| formula | symmetry | functional | result |
|---|---|---|---|
| A15 PtTi3 | - | PBE | unit cell volume (Z = 2) 128.4 Å³; volume per atom 16.05 Å³ |
| In3CuSb2S2 | P-4m2 | PBEsol | cell volume V 216.8 Å³; number of atoms in the cell 8 |
| Cu2Ni5Ti | I4/mmm | HSE12 | cell volume 179.2 Å³; number of formula units Z 2 |
| EuLi2SiSe4 | I-42m | r2SCAN | unit cell volume (16 atoms) 371.8 Å³ |
| Al2AsP | P-4m2 | LAK | unit cell volume 88.40 Å³; number of formula units Z 1 |
| Sn2CdMgO4 | Pmm2 | SevenNet-0+D3(BJ) (machine-learned potential) | unit cell volume 131.8 Å³; number of formula units Z 1 |
| Zn4Cu5Ni2 | Immm | r2SCAN | unit cell volume 260.5 Å³; number of formula units Z 2; volume per atom 11.84 Å³ |
| scheelite-type W2GdNaO8 | I-4 | r2SCAN | unit cell volume 309.8 Å³; number of atoms in the cell 24 |
| RuNb2HfN4 | P3m1 | PET-OMat-S (machine-learned potential) | unit-cell volume (Z = 1) 89.90 Å³ |
| Mg5CaN4 | P63/mmc | r2SCAN | cell volume 274.6 Å³; number of formula units Z 2; volume per atom 13.73 Å³ |
| Ni5PTe2 | I4/mmm | rVV10 | volume of the conventional unit cell (Z = 2) 270.1 Å³; volume per atom 16.88 Å³ |
| Zr2Cu4Se3S3 | Cm | SG4 | unit-cell volume 462.0 Å³; number of formula units Z 2 |
| Li2SiH4Cl2 | P3 | r²SCAN+rVV10 | conventional cell volume 145.6 Å³; number of formula units Z 1; volume per atom 16.18 Å³ |
| B2 CsI | - | PBEsol+D3(BJ) | cell volume (2 atoms) 85.16 Å³; volume per atom 42.58 Å³ |
| NbK2HO3 | I4mm | r2SCAN | unit cell volume 215.5 Å³; number of formula units Z 2 |
| Cd2Ba3Sb4 | C2/m | PBE | unit cell volume 648.8 Å³; number of formula units Z 2 |